Compound, Space group, Case, Theory, Remark, Defect formation energy E^f for a mid-gap Fermi level [eV]
B1 PbTe, -, "bismuth-on-lead substitution, in the growth limit that most favours this defect", r²SCAN+rVV10 with HSE06 band edges, -, 0.14
K2NiF4-type Ba₂ZrS₄, -, "niobium-on-zirconium substitution, in the growth limit that most favours this defect", r²SCAN+rVV10 with HSE06 band edges, "further charges may be stable; The perfect crystal gains by a distortion that a defect or a carrier set off in another calculation, so it is probably unstable at 0 K, and these numbers are for the undistorted form", -0.22
CaLaAgTe₃, P2₁/m, "calcium-on-silver antisite, in the growth limit that most favours this defect", r²SCAN+rVV10 with HSE06 band edges, -, 1.87
Sc₂S₃, Fddd, "fluorine-on-sulfur substitution, 16e site at (0.37, 0.12, 0.12), most favorable growth conditions for the defect", r²SCAN with HSE06 band edges, further charges may be stable, 0.20
CsLiHgS₂, Cmme, "vacancy on the lithium sublattice, in the growth limit that most favours this defect", r²SCAN+rVV10 with HSE06 band edges, further charges may be stable, 0.62
BaTi₅O₁₁, P2₁/c, "potassium-on-barium substitution, in the growth limit that most favours this defect", r²SCAN with HSE06 band edges, -, 0.77
MgHg3Se4, P-43m, "Li on Hg's site, in the growth that favours it most", r²SCAN+rVV10 with HSE06 band edges, -, 0.45
α-SrSiO₃, -, "aluminum-on-silicon substitution, 8f site at (0.12, 0.46, 0.25), most favorable growth conditions for the defect", r²SCAN with HSE06 band edges, further charges may be stable, 0.31